Computed values

- Ni3B in Pnma, orthorhombic, Be interstitial: r2SCAN meta-GGA (remark: with one B atom pushed out of its site, with the framework broken) binding energy of one added Be atom -0.68 eV